| Formula | Space group | Theory | S_vib at 50 K [J/(mol K)] | S_vib at 100 K [J/(mol K)] | S_vib at 200 K [J/(mol K)] | S_vib at 298 K [J/(mol K)] | S_vib at 600 K [J/(mol K)] | S_vib at 1000 K [J/(mol K)] | experiment |
|---|---|---|---|---|---|---|---|---|---|
| ZnWO₄ (zinc tungsten oxide) | C2/c | r2SCAN+rVV10 | 10.8 | 34.8 | 82.2 | 121.8 | 209.4 | 281.4 | ZnWO4 (P2/c): standard entropy = 130 J/(mol K) (298 K) |
| Ti3Ni4Sb4 | I-42m | r2SCAN | 22 | 90 | 224 | 321 | 505 | 644 | - |
| Rh₂Al₅ | P6₃/mmc | r2SCAN | 8.4 | 42.0 | 117.6 | 175.7 | 289.8 | 377.3 | - |
| Sr₂SnO₄ (distrontium stannate) | P4₂/ncm | r2SCAN | 13.3 | 49.0 | 118.3 | 172.2 | 282.1 | 368.2 | - |
| CaHI (calcium hydride iodide) | P4/nmm | r2SCAN+rVV10 | 13.5 | 34.8 | 64.8 | 85.2 | 127.5 | 162.9 | - |
| Ni₂V₂O₇ (nickel(II) pyrovanadate) | C2/m | r2SCAN+U | 13 | 53 | 141 | 216 | 376 | 508 | - |
| stannite CCdTS (Cu2CdSnS4) | - | r2SCAN | 39.2 | 100.8 | 200.0 | 270.4 | 404.0 | 504.8 | - |
| Ta₃Cr₃N | Fd3̄m | r2SCAN | 11.2 | 50.4 | 127.4 | 184.8 | 297.5 | 385.0 | - |